Computed values

α-copper(II) orthovanadate (space group P-1), Re atom occupying a vanadium lattice site (Re_V), sublattice concentration 1/4 by PBEsol => near-Fermi-level density of states (DOS, window half-width ≈ 0.4 eV) 0.360 states/eV per atom, spin polarisation near the Fermi level -33.21 %, total spin moment m_s of the cell 2.021 Bohr magnetons, largest on-site spin moment 0.468 Bohr magnetons
Sc2Se4Sn (space group C2/m) by r²SCAN+rVV10 => average Bader volume of Sc 10.8 Å3, average Bader volume of Sn 23.8 Å3, average Bader volume of Se 34.2 Å3